Formula, Space group, Method, Result
orthorhombic BaPb2S3, No. 71, r2SCAN+rVV10, mean Bader basin volume (Ba) 26.2 Å³; mean Bader basin volume (Pb) 25.5 Å³; mean Bader basin volume (S) 30.9 Å³
P2O3, P21/c, hybrid DFT (HSE06), calculated least direct gap 4.88 eV; calculated band gap with spin-orbit coupling 4.76 eV